rVV10 gives C6H6O4 [P21] (at 1 GPa) a computed band-gap energy of 3.1 eV.

HSE06 predicts that Al₄AsSb₃ [Amm2] (at 2 GPa) has a computed band-gap energy of 1.2 eV.

G0W0 with spin-orbit coupling gives Be₂GeO₄ [I4̄2d] a computed band-gap energy of 7.2 eV.

HSE06 predicts that Sc2InN3 [C2/c] has a computed band-gap energy of 2.5 eV.

HSE06 gives Cd₂S₂TeZn [Cm] a computed band-gap energy of 1.4 eV.

HSE06 gives Ba₂CaP₂ [Cmc2₁] a computed band-gap energy of 1.6 eV.

HSE03 predicts that BaIn₂ [Imma] has a computed band-gap energy of 0.0 eV.

HISS predicts that CoMgNi₃O₈ [R3̄m] (-3% biaxial strain in the (11-20) plane) (remark: doubtful: the cell isn't fully relaxed) has a computed band-gap energy of 0.0 eV.